Calculated properties

Fe$_{6}$Co$_{4}$PdNi [P2/m], neutral N$_\text{i}$, supercell of 24 atoms / DFT-PBEsol / density of states within about 0.4 eV of the Fermi energy: 0.962 states/eV per atom / spin polarisation in the vicinity of the Fermi level: -54.29 % / total spin moment per cell: 45.55 μB / largest single-site spin moment (m$_{max}$): 2.785 μB
Hf$_{2}$TaSnS$_{8}$ [P3m1], La$_\text{Hf}$ (site 2 of 2), sublattice concentration 1/8 / optB88-vdW / density of states within about 0.4 eV of the Fermi energy: 0.276 states/eV per atom